Computed values

Pd$_{7}$GeAs$_{2}$ (space group No. 139) by r²SCAN => number of electrons in occupied 4d states per Pd atom 9.2, occupied Pd 4d band centre relative to E$_{F}$ -3.40 eV, number of electrons in occupied 4s states per Ge atom 1.5, occupied Ge 4s band centre relative to E$_{F}$ -8.92 eV, number of electrons in occupied 4p states per Ge atom 2.6, occupied Ge 4p band centre relative to E$_{F}$ -4.41 eV
TlCdO(AsO4) (space group C2/c) by r²SCAN => number of electrons in occupied 4s states per As atom 0.5, normalized first moment of the occupied As 4s projected density of states about the VBM -8.36 eV, number of electrons in occupied 4p states per As atom 1.2, normalized first moment of the occupied As 4p projected density of states about the VBM -4.57 eV, number of electrons in occupied 2p states per O atom 5.0, normalized first moment of the occupied O 2p projected density of states about the VBM -2.41 eV
Ru2B3 on AlN(10-10) by r2SCAN with HSE06 band edges (remark: this method failed its lab check) => E$_{c}$ − E$_{F}$ at the interface 2.77 eV, E$_{F}$ − E$_{v}$ at the interface 2.83 eV
NaNpH2Cl8 (space group P-1) by r2SCAN+rVV10 => B/G 2.09, speed of longitudinal sound waves 2.36 km s⁻¹, transverse elastic wave velocity v$_{t}$ 1.27 km s⁻¹, average sound speed v$_{avg}$ 1.42 km s⁻¹, Debye characteristic temperature 145 K, glass limit of κ$_{lat}$ 0.32 W/m-K
TlP4N7 (space group Pmn21) by r2SCAN shifted to the HSE06 gap => photon energy at which the direct absorption coefficient reaches 1 μm⁻¹ 4.85 eV, calculated absorption onset relative to the band gap 0.17 eV, photon energy at which the direct absorption coefficient reaches 10 μm⁻¹ 5.28 eV, direct-transition absorption coefficient α(589 nm) 0.00 per μm, η$_{max}$ of an ideal 0.5 μm thick solar cell (direct transitions only) 0.0 %
HfTeO$_{5}$ (space group No. 15) by r²SCAN => vibrational Helmholtz energy A$_{vib}$ at 50 K 73 meV atom⁻¹, vibrational Helmholtz energy A$_{vib}$ at 100 K 72 meV atom⁻¹, vibrational Helmholtz energy A$_{vib}$ at 200 K 64 meV atom⁻¹, vibrational Helmholtz energy A$_{vib}$ at 298 K 48 meV atom⁻¹, vibrational Helmholtz energy A$_{vib}$ at 600 K -33 meV atom⁻¹, vibrational Helmholtz energy A$_{vib}$ at 1000 K -196 meV atom⁻¹
Tc$_{0.133}$Si$_{0.867}$C (space group No. 216), statistically disordered mixed crystal by r²SCAN => site-averaged size of the atomic-sphere spin moment on technetium 0.62 Bohr magnetons
ZrCuKS$_{3}$ (space group No. 63), point defect N$_{S}$, 8f site, fractional coordinates 0, 0.38, 0.55 by HSE => charge-state transition level (−/0) referenced to the VBM 0.01 eV, charge-state transition level (−/0) under the CBM 1.48 eV
InTlH$_{2}$S$_{2}$ (space group No. 2) by rVV10 => formation energy -0.27 eV/atom
HfGaAl (space group Imma) by GGA-PBEsol => electronic DOS in a window of about ±0.2 eV centered on the Fermi energy 0.319 states/eV per atom, G$_{H}$ 91.07 GPa, Hill Young's modulus E$_{H}$ 220.1 GPa, isotropically averaged Drude plasma energy 2.361 eV, direction-averaged ρλ 36.90 10⁻¹⁶ Ω m², Poisson's ratio from the Hill-averaged bulk and shear moduli 0.208
Fe7Co2 (space group P-3m1) by r²SCAN => maximum local magnetic moment 2.88 Bohr magnetons, J$_{s}$ 2.50 T, modulus of the electron spin polarization P(E$_{F}$) 22 %, ferromagnetic stabilization energy relative to the lowest competing magnetic order 149 meV per magnetic atom
YCuOS (space group P4/nmm) by r²SCAN => incompressibility 100 GPa
SmNiH3 (space group Cmcm), (111) surface by r²SCAN => specific surface energy 1.01 J/m2
Pt$_{2}$Pd$_{5}$Mn (space group No. 55) by r²SCAN => Mn–Pd nearest-neighbor distance 2.72 Å, Pd–Pt nearest-neighbor distance 2.74 Å
Yb$_{2}$O$_{2}$CN$_{2}$ (space group No. 164) by r²SCAN => frequency of the highest phonon mode 2217 cm-1, highest longitudinal-optic mode frequency at the Brillouin zone centre 2217 cm-1, ⟨ω$_{ph}$⟩ 449 cm-1, Debye temperature from the mean lattice vibrational frequency 862 K, width of the widest forbidden frequency range between phonon bands 714 cm-1, zero-point energy 83.6 meV atom⁻¹
Al$_{2}$Be$_{4}$MgGe$_{2}$N$_{8}$ (space group No. 13) by r²SCAN => mass density 3.85 g/cm^3, E$_{coh}$ 5.10 eV/atom
FeNi$_{2}$Ge (space group No. 225) by r²SCAN => volume per atom 11.6 Å³/atom
In$_{2}$AgCuSe$_{2}$Te$_{2}$ (space group No. 1) by r²SCAN => min. optical phonon freq. at Γ (imag. as negative) 39.84 cm-1
La$_{4}$Ge$_{3}$ (space group No. 220), p-type carriers by HSE06 + SOC => Seebeck coefficient at 300 K and a carrier concentration of 1e+18 cm⁻³ -22 μV/K, Seebeck coefficient at 300 K and a carrier concentration of 1e+19 cm⁻³ 6 μV/K, Seebeck coefficient at 300 K and a carrier concentration of 1e+20 cm⁻³ 51 μV/K, Seebeck coefficient at 300 K and a carrier concentration of 1e+21 cm⁻³ 22 μV/K
Ti$_{4}$La$_{3}$CaO$_{12}$ (space group No. 6) by r2SCAN+U => volume per atom 12.2 Å³/atom
AlGa$_{5}$N$_{6}$ (space group No. 65) by r2SCAN+D4 => calculated E$_{gap}$ 1.25 eV
Sn$_{3}$Te$_{2}$S (space group No. 71) by HSE => calculated band gap with SOC 0.12 eV
Cu2GaAlO4 (space group P-3m1), at 12 GPa by r²SCAN => relative volume variation -5.956 %
MgYO (space group No. 64) by r²SCAN => formation energy -2.13 eV/atom
Al$_{2}$FeCl$_{8}$ (space group No. 12) by r2SCAN+U+rVV10 => average spin moment m$_{s}$ per Fe site including the moments it induces 4 Bohr magnetons
two-layer pseudowollastonite (calcium metasilicate), point defect P$_{Si}$, Wyckoff 4e, fractional coordinates (0, 0.84, 0.25), defect formation energy minimized over allowed chemical potentials by r2SCAN with HSE06 band edges => formation energy (E$_{F}$ = E$_{g}$/2) 0.09 eV
PtNi (space group No. 139) by r²SCAN => color coordinate L* 87, color coordinate a* 1, CIELAB b* (+ yellow, − blue) 3
BiRbCs$_{2}$Te$_{3}$ (space group No. 198), (100) slab by r2SCAN+rVV10 => specific surface energy 0.23 J/m2
Ho3Pd4Ge4 (space group Immm) by r²SCAN => ħω_p (intraband, unscreened) 3.07 eV, smallest principal Drude plasma energy ħω_p 2.68 eV, ħω of the lowest plasmon 15.55 eV, opaque-surface solar absorptance α$_{sol}$ 51 %, luminous transmittance of a 10 nm thick film 28 %, spectral width of the indefinite-permittivity range 0.00 eV
RhRb$_{4}$SbCl$_{12}$ (space group No. 123) by r2SCAN+rVV10 => effective mass of electrons 1.10 m0
Ta$_{2}$Sr$_{4}$O$_{9}$ (space group No. 165) by r²SCAN => E above hull 42 meV atom⁻¹, E$_{coh}$ 6.48 eV/atom, mass density 6.21 g/cm^3, energy of formation including the spin-orbit interaction -3.232 eV/atom
In$_{4}$S$_{2}$Se$_{3}$Te (space group No. 6), two-dimensional (2D) nanosheet, 1-layer by SG4 (remark: doubtful: it includes the strain energy of another functional's geometry) => formation energy -0.42 eV/atom